DFT results

Calculations on In5GaP4Sb2 (space group Pmm2) (+1.6% biaxial strain in the (010) plane, other dimensions held) with MACE-MPA-0 (machine-learned potential) yield an energy relative to the unstrained structure of 5.649 meV/atom and a mean in-plane stress (negative in compression) of 1.921 GPa.
Calculations on rock-salt MgSe (space group Fm-3m) (+4.5% biaxial strain in the (110) plane, other dimensions held) with GGA-PBEsol yield an energy relative to the unstrained structure of 36.21 meV/atom and a mean in-plane stress (negative in compression) of 5.818 GPa.
Calculations on AlBPSb (space group No. 156) (+1% (0001) biaxial strain) with SevenNet-l3i5 (machine-learned potential) yield an energy relative to the unstrained structure of 1.726 meV/atom and a mean in-plane stress (negative in compression) of 1.373 GPa.
Calculations on tin disulfide (space group No. 166) (+1.5% (101̄0) biaxial strain) with rev-vdW-DF2 yield an energy relative to the unstrained structure of 2.205 meV/atom and a mean in-plane stress (negative in compression) of 1.085 GPa.